Q: What does r2SCAN+U give for the lithium cobalt iron oxide Li3Co3FeO8 [C2/m, monoclinic]?
A: The spacing between the uppermost valence band and the next one of like spin is 0.00 eV.

Q: What does r2SCAN+U give for CoSn(PO4)2 [P2_1/m, monoclinic]?
A: The spacing between the uppermost valence band and the next one of like spin is 0.08 eV.

Task: estimate the r2SCAN result for the calcium thorium plutonium nitride Ca3Th2PuN6 [C2/m, monoclinic].
Answer: spacing between the uppermost valence band and the next one of like spin 0.02 eV

Q: What does r2SCAN+U give for the cesium potassium iron oxide Cs2K4Fe2O5 [C2/m, monoclinic]?
A: The spacing between the uppermost valence band and the next one of like spin is 0.00 eV.

Q: What does r2SCAN give for the strontium copper rhodium oxide Sr3Cu2RhO9 [P-3m1, trigonal]?
A: The spacing between the uppermost valence band and the next one of like spin is 0.01 eV.

Task: estimate the r2SCAN+U result for MgNiP2O7 [C2, monoclinic].
Answer: spacing between the uppermost valence band and the next one of like spin 0.00 eV

Task: estimate the r2SCAN+rVV10 result for the lanthanum manganese selenide La4MnSe7 [Cm, monoclinic].
Answer: spacing between the uppermost valence band and the next one of like spin 0.06 eV

Task: estimate the r2SCAN result for the barium iron nitride BaFeN3 [Pmc2_1, orthorhombic].
Answer: spacing between the uppermost valence band and the next one of like spin 0.00 eV

Task: estimate the r2SCAN result for Na3Np4O12 [C2/c].
Answer: spacing between the uppermost valence band and the next one of like spin 0.00 eV

Task: estimate the r2SCAN+U result for β-CsCoO2.
Answer: spacing between the uppermost valence band and the next one of like spin 0.11 eV

Q: What does r2SCAN+rVV10 give for AuSe2O5 [C2/c, monoclinic]?
A: The spacing between the uppermost valence band and the next one of like spin is 0.02 eV.

Task: estimate the r2SCAN+U result for Pb5MnSb2O11 [Cmcm, orthorhombic].
Answer: spacing between the uppermost valence band and the next one of like spin 0.33 eV

Task: estimate the r2SCAN result for CaEuNCl [R3m, rhombohedral].
Answer: spacing between the uppermost valence band and the next one of like spin 0.00 eV and energy offset to the valence-band maximum of the other spin channel 2.31 eV

Task: estimate the r2SCAN+rVV10 result for the cesium titanium sulfide Cs6TiS4 [P6_3mc, hexagonal].
Answer: spacing between the uppermost valence band and the next one of like spin 0.12 eV

Q: What does r2SCAN+rVV10 give for the sodium gadolinium chloride NaGdCl4 [P-1, triclinic]?
A: The spacing between the uppermost valence band and the next one of like spin is 0.00 eV.

Q: What does r2SCAN+rVV10 give for K2CeDySe4 [P2/m]?
A: The spacing between the uppermost valence band and the next one of like spin is 1.49 eV and the energy offset to the valence-band maximum of the other spin channel is 1.50 eV.

Task: estimate the r2SCAN+rVV10 result for LiCmPo2 [R-3m, rhombohedral].
Answer: spacing between the uppermost valence band and the next one of like spin 0.00 eV

Q: What does r2SCAN+rVV10 give for the cesium rhenium bromide CsReBr4 [Pbca, orthorhombic]?
A: The spacing between the uppermost valence band and the next one of like spin is 0.00 eV.

Q: What does r2SCAN give for the radium iridium oxide RaIr2O6 [P-31m, trigonal]?
A: The spacing between the uppermost valence band and the next one of like spin is 0.25 eV.

Task: estimate the r2SCAN+U result for the nickel palladium oxide Ni2Pd3O8 [C2/m, monoclinic].
Answer: spacing between the uppermost valence band and the next one of like spin 0.12 eV

Task: estimate the r2SCAN+U result for CaCoO3 [P21/m].
Answer: spacing between the uppermost valence band and the next one of like spin 0.00 eV

Task: estimate the r2SCAN+U result for the barium erbium cobalt oxide BaEr2CoO5 [Pnma, orthorhombic].
Answer: spacing between the uppermost valence band and the next one of like spin 0.00 eV

Q: What does r2SCAN+rVV10 give for the thallium thulium protactinium sulfide Tl3Tm3PaS8 [R-3m, rhombohedral]?
A: The spacing between the uppermost valence band and the next one of like spin is 1.23 eV.

Task: estimate the r2SCAN+U+rVV10 result for the thallium indium chromium bromide Tl3In3CrBr8 [C2/m, monoclinic].
Answer: spacing between the uppermost valence band and the next one of like spin 0.01 eV

Q: What does r2SCAN+rVV10 give for Rb2NbI5Br [I4mm, tetragonal]?
A: The spacing between the uppermost valence band and the next one of like spin is 0.50 eV.

Task: estimate the r2SCAN result for the barium neodymium ruthenium oxide Ba3NdRu2O9 [P6_3/m, hexagonal].
Answer: spacing between the uppermost valence band and the next one of like spin 0.00 eV

Q: What does r2SCAN give for the calcium cobalt boride CaCoB14 [Imma, orthorhombic]?
A: The spacing between the uppermost valence band and the next one of like spin is 0.12 eV.

Task: estimate the r2SCAN+U+rVV10 result for the potassium calcium cobalt chloride KCaCoCl5 [C2/c, monoclinic].
Answer: spacing between the uppermost valence band and the next one of like spin 0.00 eV

Task: estimate the r2SCAN+U result for Ca2MgMn2O8·2H2O [P-1, triclinic].
Answer: spacing between the uppermost valence band and the next one of like spin 0.01 eV